First-principles data

formula	symmetry	system	method	result
LiAlGe	F-43m, No. 216	Al_Ge defect	r2SCAN with HSE06 band edges	transition level above valence band (0/-1) 0.02 eV; transition level below conduction band (0/-1) 0.40 eV
InTiTaO6	P-31c, No. 163	-	r²SCAN	quadrupole coupling size (Ti) 7.68 MHz; highest NQR line (Ti) 1.65 MHz; field gradient Vzz (Ta) 14.4 ×10²¹ V/m²; field gradient's asymmetry (Ta) 0.00; quadrupole coupling size (Ta) 1100 MHz; highest NQR line (Ta) 236 MHz
Sc3Cu2Zn	P-3m1, No. 164	-	r²SCAN	colour CIELAB (L*) 68; colour CIELAB (a*) 6; colour CIELAB (b*) 2; colour CIELAB (C*) 6
TiNi3Si2	P-6m2, No. 187	-	GGA-PBEsol	volume 12 Å³ per atom
Zr4RuCu	Cmmm, No. 65	-	r²SCAN	nearest neighbours (Zr–Cu) 2.83 Å; nearest neighbours (Zr–Ru) 2.83 Å
CuAu-ordered InGaSb2	-	-	r2SCAN+rVV10	mean phonon frequency (In) 119 cm-1; mean phonon frequency (Ga) 155 cm-1; mean phonon frequency (Sb) 125 cm-1
Ra2N2I	C2/c	-	r2SCAN+rVV10	states at the Fermi level per eV per atom of its element (Ra 6d) 0.26; states at the Fermi level per eV per atom of its element (N 2p) 0.55; states at the Fermi level per eV per atom of its element (I 5p) 0.013
L21 Rh2HfAl	-	-	r²SCAN	unscreened plasma energy of free electrons 4.67 eV; lowest plasmon 16.10 eV; sunlight absorbed by an opaque piece 53 %; daylight through a 10 nm film 38 %; mean interband ε2 from 800 to 2500 nm 13
Ba2P2Se6	P21/c, No. 14	-	r2SCAN+rVV10	field gradient Vzz (Ba) -3.54 ×10²¹ V/m²; field gradient's asymmetry (Ba) 0.81; quadrupole coupling size (Ba) 20.2 MHz; highest NQR line (Ba) 11.2 MHz; field gradient Vzz (P) 0.28 ×10²¹ V/m²; field gradient's asymmetry (P) 0.51
VOF2	P1, No. 1	-	r2SCAN+U	electron mass (along a) 0.83 m_e; electron mass (along b) 2.6 m_e
Cu3RhAl4	Im-3m, No. 229	-	r2SCAN+rVV10	density of states within about 0.4 eV of the Fermi level 0.217 states/eV per atom
Ta2O3(SO3)2	P21/c, No. 14	-	r²SCAN	formation energy -2.2 eV per atom
Cm2SiAt2	P-3m1, No. 164	-	r2SCAN+rVV10	mean Bader charge (Cm) 1.48 e; mean Bader charge (Si) -1.78 e; mean Bader charge (At) -0.60 e
LaYBr6	C2/m, No. 12	-	r2SCAN+rVV10	electron mass (along b) 1.2 m_e; electron mass (at 5° from [101]) 1.7 m_e; electron mass (at 5° from [10−1]) 5.0 m_e
orthorhombic GeS	Pnma	-	r2SCAN+rVV10	quadrupole coupling size (S) 10.6 MHz; highest NQR line (S) 5.29 MHz
Ba8Mg2In	C2/m	-	r²SCAN	volume 51 Å³ per atom